Computed values

Calculations on Rb$_{2}$TeF$_{8}$ (Imm2, #44) with r2SCAN yield an average Bader volume per Rb atom of 26.4 Å³, an average Bader volume per Te atom of 7.5 Å³ and an average Bader volume per F atom of 14.9 Å³. With r2SCAN, we obtain for Ruddlesden-Popper Sr3Mo2O7 (I4/mmm) an enthalpy of formation of -2.7 eV atom⁻¹. Calculations on Hf$_{3}$ZrGaSi (C2, #5) with r2SCAN yield an average DOS within approximately ±0.4 eV of the Fermi level of 0.707 states/eV per atom, a polycrystalline shear modulus in the Voigt-Reuss-Hill approximation of 85.31 GPa, a modulus of elasticity (Hill average) of 210.4 GPa, a ΔH$_{mix}$ relative to Zr$_{4}$GaSi (I422) and Hf$_{4}$GaSi (I422) of 3.186 meV/atom, a ν$_{VRH}$ of 0.233 and an aggregate compressional wave velocity V$_{P}$ of 4.855 km/s. With r2SCAN, we obtain for AgCu$_{2}$O$_{4}$(101) (P2$_{1}$, #4) a surface energy of 1.0 J/m². With r2SCAN, we obtain for SrPdGeSi$_{2}$ (I4mm, #107) an elastic shear modulus of 41.7 GPa, a Young's modulus of 108 GPa, a ν of 0.29, a density of 5.55 g/cc, a modulus of hydrostatic compression of 86.7 GPa and an A^U of 0.18. In the lab, CrCl2 (Pnnm) shows a formation enthalpy of -395.4 kJ/mol (orthorhombic, 298 K). With HSE06, we obtain for CrCl$_{2}$ (Pnnm, #58) an enthalpy of formation of -1.5 eV atom⁻¹. With r²SCAN+rVV10, we obtain for 119Sn Mössbauer spectroscopy of Rb$_{2}$Sn$_{2}$SbAs (P3m1, #156) a ⟨δ⟩ relative to CaSnO$_{3}$ or SnO$_{2}$ of 2.42 mm/s. Calculations on Sr2La2MgMnO8 (P4/mmm) with r²SCAN+U yield an ab-plane hole mass of 1.1 m₀. Calculations on v$_\text{Ba}$ (q = 0) in Ba$_{3}$Al$_{2}$Si$_{2}$ (Immm, #71) (site 4j at 0.5 0 0.18, Ba-rich) with r2SCAN yield an E$_{f}$ (unrelaxed) of 2.49 eV. With HSE06, we obtain for CdBeTe$_{2}$(102) (I$\bar{4}$2d, #122) (Te termination above Cd$_{2}$Be$_{2}$Te$_{2}$, from the bulk band edges) a surface EA of 3.0 eV. With r2SCAN, we obtain for PbHf5C3Ge3 (P3m1) an atomic volume of 20 A^3/atom. With r2SCAN, we obtain for Ba$_{2}$SrRhO$_{6}$ (Fm$\bar{3}$m, #225) an atomic volume of 16 A^3/atom. Calculations on Li3Bi2NpSe6 (C2/m) with r²SCAN shifted to the HSE06 gap yield a refractive index at 589 nm normal to the ab plane of 3.12, a refractive index along the a axis at 589 nm of 3.22 and a refractive index n$_{b}$ at 589 nm of 3.23. With HSE06, we obtain for Hf$_{4}$Zn$_{2}$Cd$_{5}$ (P2/m, #10) an atomic volume of 20 A^3/atom. With r2SCAN, we obtain for Zr$_{2}$NiZn$_{16}$ (R3m, #160) an average Bader volume per Zr atom of 16.6 Å³, an average Bader volume per Ni atom of 14.1 Å³ and an average Bader volume per Zn atom of 14.2 Å³. Calculations on La3MnAlS7 (P63) with r2SCAN (remark: without LO-TO splitting) yield a highest optical phonon frequency at Γ of 479 cm^-1.